Simulation summary

Crystal & Symmetry & Method & Remark & Result \\
\hline
orthorhombic TiV$_{2}$NbO$_{8}$ & No. 35 & BLYP & another spin order may be lower & net moment 3.0 μB/formula unit \\
TiVCr2N4 & Pm & r2SCAN & another spin order may be lower & total magnetic moment per formula unit 7.00 μB \\
tetragonal Na$_{2}$Ac$_{2}$V$_{3}$O$_{10}$ & No. 107 & r2SCAN+U & the magnetic order is undecided & net moment per formula unit 0.00 μB \\
rhombohedral YThSe$_{2}$ & No. 166 & r2SCAN & the magnetic order is undecided & total spin moment 0.00 μB per formula unit \\
LaCu2In & Fm-3m & PBE & - & total spin moment per formula unit 0.00 μB \\
ScKr2F7 & P4mm & r2SCAN & - & M$_{tot}$ 0.00 μB per formula unit \\
monoclinic RaW(PO$_{4}$)$_{2}$ & No. 12 & r2SCAN+U & - & total magnetic moment per formula unit 0.00 μB \\
rhombohedral Y$_{4}$Fe$_{9}$Ge$_{2}$Si$_{3}$ & No. 166 & PBE & another spin order may be lower & magnetic moment 4.09 μB per formula unit \\
orthorhombic K$_{2}$AgAs & No. 63 & HSEsol & - & net magnetisation per formula unit 0.00 Bohr magnetons \\
tetragonal Ti$_{2}$CoH$_{2}$ & No. 139 & MS-PBEl & another spin order may be lower & magnetic moment 1.01 μB per formula unit \\
MoTc4Si3 & Cmcm & r2SCAN & - & total magnetic moment per formula unit 0.00 μB \\
Heusler MnCo2Ga & Fm-3m & LDA & - & magnetic moment 4.16 μB per formula unit \\